PtAlIn in P4/nmm by SevenNet-0 (machine-learned potential) -> volume of the conventional unit cell 120.1 Å³, number of formula units Z 2
BaSr3Pt4Te4 in C2/m by MACE-MPA-0 (machine-learned potential) -> volume of the unit cell 662.9 Å³, number of atoms in the cell 24
potassium copper manganese fluoride (K3Cu3MnF12) in P-1 by DFT-r2SCAN -> unit-cell volume 519.8 Å³, number of formula units Z 2
scandium platinum silicide (Sc2PtSi3) in Fmmm by DFT-r2SCAN -> cell volume V (48 atoms) 833.3 Å³
lead niobium tin oxide (Pb2NbSnO6) in P4/mmm by MACE-MPA-0 (machine-learned potential) -> unit cell volume (Z = 1) 140.3 Å³, volume per atom 14.03 Å³
Pt1 Sb1 Te1 in P213 by r2SCAN+rVV10 -> cell volume (Z = 4) 285.1 Å³
YIr2Ga3 intermetallic in P6/mmm by DFT-r2SCAN -> volume of the conventional unit cell 311.2 Å³, number of atoms in the cell 18
rubidium antimonide (Rb3Sb7) in R3m by HSEsol -> unit-cell volume (hexagonal axes) 1293 Å³, number of formula units Z 3
Hf5In11 intermetallic in P4mm by MACE-MPA-0 (machine-learned potential) -> cell volume V 354.2 Å³, number of formula units Z 1
Li4Mn2P2S in P4/nmm by DFT-r2SCAN -> volume of the conventional unit cell 288.9 Å³, number of formula units Z 2
O1 Te1 Zr1 in I-4m2 by MACE-MPA-0 (machine-learned potential) -> volume of the conventional unit cell 264.8 Å³, number of formula units Z 4, volume per atom 22.07 Å³
barium calcium selenide (Ba3CaSe4) in P4/mmm by r2SCAN+rVV10 -> cell volume 270.7 Å³, number of formula units Z 1
TlSn2Br5 in I4/mcm by HSE06+D3 -> volume of the unit cell (Z = 4) 989.1 Å³
palladium copper antimonide (Pd2Cu2Sb) in R-3m by DFT-r2SCAN -> unit cell volume (hexagonal axes) 224.8 Å³, number of formula units Z 3
InGaNBi in P3m1 by DFT-PBEsol -> unit cell volume 87.68 Å³, number of atoms in the cell 4
SrPtCd intermetallic in Pnma by DFT-r2SCAN -> volume of the unit cell (Z = 4) 291.1 Å³, volume per atom 24.26 Å³
Bi2 Br2 Cu1 O4 Y1 in I-4m2 by DFT-HSE06 -> cell volume V (20 atoms) 369.6 Å³, volume per atom 18.48 Å³
potassium manganese zinc fluoride (KMnZn3F9) in P-6c2 by PBE+U -> unit cell volume 519.4 Å³, number of atoms in the cell 28
RuPtAgAl intermetallic in F-43m by AM05 -> unit-cell volume 233.9 Å³, number of formula units Z 4
Ag1 Au1 La4 Ni8 Sb6 in I-42m by DFT-PBEsol -> cell volume V (Z = 2) 767.4 Å³
BiInO3 in Pnma by DFT-r2SCAN -> volume of the unit cell (20 atoms) 274.8 Å³
Er3Fe5O12 garnet by DFT-r2SCAN -> cell volume V (160 atoms) 1848 Å³
C1 Ca2 F2 N2 in P-3m1 by rev-vdW-DF2 -> cell volume V (7 atoms) 98.91 Å³
TiIr3O8 in R-3 by DFT-PBEsol -> unit cell volume (hexagonal axes) 344.2 Å³, number of atoms in the cell 36, volume per atom 9.561 Å³